| crystal | space group | method | result |
|---|---|---|---|
| 2H-PbI2 | P-3m1, #164 | rev-vdW-DF2 | unit cell volume 127.0 Å³; number of formula units Z 1; volume per atom 42.33 Å³ |
| TaTiPt10 | Pmmm, #47 | SevenNet-0 (machine-learned potential) | unit cell volume (12 atoms) 189.5 Å³ |